| Compound | Space group | Theory | Cell volume (8 atoms) [Å³] |
|---|---|---|---|
| Mg3ZnS4 | P-1 | MACE-MPA-0 (machine-learned potential) | 139.5 |